Simulation summary

formula & symmetry & functional & result \\
\hline
lanthanum oxyselenide & P$\bar{3}$m1 & GW (G₀W₀@r²SCAN) & quasiparticle weight at valence top 0.79; quasiparticle weight at conduction bottom 0.81 \\
Y$_2$RuCo$_3$ & R$\bar{3}$m & r2SCAN & net moment 0.7 μB/atom \\
C10H7O5W & P-1 & r²SCAN+rVV10 & electrons per atom (filled shells, O 2p) 4.4; band centre from the valence band top (filled shells, O 2p) -5.27 eV \\
Sb$_2$S$_2$Te & R3m & r²SCAN+rVV10 & volume 27 Å³/atom \\